DFT results

rhombohedral PtLi$_2$I$_6$ (R$\bar{3}$, rhombohedral) | r²SCAN+rVV10 | unit-cell volume (hexagonal axes, 27 atoms) 856.2 Å³ | volume per atom 31.71 Å³
tetragonal Ru$_2$LaAs$_2$ (I4/mmm, tetragonal) | DFT (r2SCAN) | unit-cell volume 190.8 Å³ | number of formula units Z 2